First-principles data

Task: estimate the r2SCAN result for LaWMoSi$_{2}$C in No. 47.
Answer: energy above hull 8 meV/atom, cohesive energy 6.21 eV/atom, states at Fermi level 0.40 per eV per atom, unenhanced Sommerfeld coefficient 5.64 mJ/(mol K²), density 8.23 g/cm³ and formation energy with spin-orbit coupling -0.462 eV/atom